First-principles data

When Os₅Sc₂B₄ [Pbam] is calculated with r²SCAN, the elastic tensor component C44 is 170 GPa, the elastic tensor component C55 is 176 GPa and the elastic tensor component C66 is 136 GPa.
We ran r²SCAN on MgAg4Ga4 [C2/m] and found that its Ag–Ga nearest-neighbor distance is 2.67 Å, its shortest Ga–Ga bond length is 2.68 Å and its Mg–Ag nearest-neighbor distance is 2.85 Å.
We ran r²SCAN on Zn₅Pt₄La₂ [Fmmm] and found that its energy width ΔE of the hyperbolic window is 0.00 eV and its mean interband ε″ (800–2500 nm) is 41.
When Ga6P3As2Sb [Pmm2] is calculated with PBEsol, the lowest zone-center optical phonon frequency (negative if imaginary) is 46.83 cm⁻¹.